Simulation summary

Ti5Pt3C [P63/mcm]; r2SCAN; volume of the unit cell (18 atoms) 263.3 Å³
BaMgAl3 [I-4m2]; SevenNet-l3i5 (machine-learned potential); unit cell volume (10 atoms) 251.4 Å³